| Compound | Functional | Result |
|---|---|---|
| TiN/HfO₂ (1.9 nm)/SiO₂ (0.7 nm) with 3 N in the oxygen plane and 4 Ga in the contact plane | LDA | transistor threshold voltage VTH 0.357 V; log₁₀ Jg -4.63 A/cm²; gate effective work function 4.56 eV; ideal work of separation 5.67 J m-2 |
| MoC gate electrode on 2.5-nm-thick HfO₂ and 0.7-nm-thick SiO₂ with a capping plane containing 2 Sc and a contact plane containing 1 Nb | drift-diffusion with the PBEsol/HSE06 barrier | transistor threshold voltage VTH 0.259 V; channel sheet charge density 5.89 10¹²/cm² |